First-principles data

LaAu4In5 in C2/m; DFT (r2SCAN); reflectance (450 nm): 61 %; reflectance (550 nm): 63 %; reflectance (633 nm): 66 %; reflectance (650 nm): 66 %
Pd3Ga2 in R-3m; DFT (r2SCAN); reflectance (450 nm): 42 %; reflectance (550 nm): 57 %; reflectance (633 nm): 65 %; reflectance (650 nm): 66 %
Ta5Mo4Ir in P4/mmm; DFT (r2SCAN); reflectance (450 nm): 52 %; reflectance (550 nm): 56 %; reflectance (633 nm): 60 %; reflectance (650 nm): 61 %
CuAu5Si in P4/mmm; DFT (r2SCAN); reflectance (450 nm): 53 %; reflectance (550 nm): 72 %; reflectance (633 nm): 79 %; reflectance (650 nm): 79 %
PdCu5Au2 in I4/mmm; DFT (r2SCAN); reflectance (450 nm): 56 %; reflectance (550 nm): 66 %; reflectance (633 nm): 69 %; reflectance (650 nm): 70 %
CrCoIr6 in P4/mmm; DFT (r2SCAN); reflectance (450 nm): 71 %; reflectance (550 nm): 68 %; reflectance (633 nm): 68 %; reflectance (650 nm): 69 %
SrSn5 in Immm; DFT (r2SCAN); reflectance (450 nm): 72 %; reflectance (550 nm): 74 %; reflectance (633 nm): 76 %; reflectance (650 nm): 76 %
SrIrPd2Ga4 in R-3m; DFT (r2SCAN); reflectance (450 nm): 41 %; reflectance (550 nm): 53 %; reflectance (633 nm): 55 %; reflectance (650 nm): 55 %
Sc2FePt in P4/mmm; DFT (r2SCAN); reflectance (450 nm): 45 %; reflectance (550 nm): 49 %; reflectance (633 nm): 55 %; reflectance (650 nm): 55 %
LuAuAl in P-62m; DFT (r2SCAN); reflectance (450 nm): 47 %; reflectance (550 nm): 55 %; reflectance (633 nm): 56 %; reflectance (650 nm): 57 %
LaRh2P in Cmcm; DFT (r2SCAN); reflectance (450 nm): 48 %; reflectance (550 nm): 46 %; reflectance (633 nm): 51 %; reflectance (650 nm): 52 %
Mg2WPt9 in P4/mmm; DFT (r2SCAN); reflectance (450 nm): 62 %; reflectance (550 nm): 65 %; reflectance (633 nm): 68 %; reflectance (650 nm): 68 %
Hf2Pt9Sb in P4/mmm; DFT (r2SCAN); reflectance (450 nm): 58 %; reflectance (550 nm): 56 %; reflectance (633 nm): 56 %; reflectance (650 nm): 56 %
Sc5MgPt4 in P4/mmm; DFT (r2SCAN); reflectance (450 nm): 33 %; reflectance (550 nm): 49 %; reflectance (633 nm): 58 %; reflectance (650 nm): 59 %
Sr2PdGe3 in Fmmm; DFT (r2SCAN); reflectance (450 nm): 42 %; reflectance (550 nm): 39 %; reflectance (633 nm): 39 %; reflectance (650 nm): 40 %
Sr4AlGe3 in Pmm2; DFT (r2SCAN); reflectance (450 nm): 43 %; reflectance (550 nm): 42 %; reflectance (633 nm): 37 %; reflectance (650 nm): 37 %
CaLa2Pt4Ga3 in P-4m2; DFT (r2SCAN); reflectance (450 nm): 41 %; reflectance (550 nm): 44 %; reflectance (633 nm): 46 %; reflectance (650 nm): 47 %
Ba2Mg2Al15 in R-3m; DFT (r2SCAN); reflectance (450 nm): 77 %; reflectance (550 nm): 76 %; reflectance (633 nm): 77 %; reflectance (650 nm): 77 %
La3Pd4Al4 in I-43m; DFT (r2SCAN); reflectance (450 nm): 47 %; reflectance (550 nm): 53 %; reflectance (633 nm): 57 %; reflectance (650 nm): 57 %
SmScGe in I4/mmm; DFT (r2SCAN); reflectance (450 nm): 45 %; reflectance (550 nm): 48 %; reflectance (633 nm): 51 %; reflectance (650 nm): 50 %
NdNi4B in P6/mmm; DFT (r2SCAN); reflectance (450 nm): 55 %; reflectance (550 nm): 61 %; reflectance (633 nm): 63 %; reflectance (650 nm): 63 %
Ba2LuCmO6 in Fm-3m; DFT (r2SCAN); reflectance (450 nm): 7 %; reflectance (550 nm): 8 %; reflectance (633 nm): 8 %; reflectance (650 nm): 7 %
TiNi6Zn in P4/mmm; DFT (r2SCAN); reflectance (450 nm): 68 %; reflectance (550 nm): 68 %; reflectance (633 nm): 67 %; reflectance (650 nm): 67 %
SrCaAl2 in Cmcm; DFT (r2SCAN); reflectance (450 nm): 41 %; reflectance (550 nm): 61 %; reflectance (633 nm): 66 %; reflectance (650 nm): 66 %